Simulation summary

[r2SCAN meta-GGA] CsTlP₂S₆ in Pmmn: net spin moment = 0.00 Bohr magnetons per atom
[r2SCAN meta-GGA] Ir8Rh in I4/mmm, (100) surface, 12.2 Å film: surface energy = 3.24 J/m^2
[r2SCAN meta-GGA] Na₂GeOSe₂ in Cmc2₁: me* = 0.38 mₑ
[r2SCAN+U] Co₂VO₃(PO₄) in Cm: site-resolved magnetic moment (Co) = 2.59 μB, site-resolved magnetic moment (V) = 0.10 μB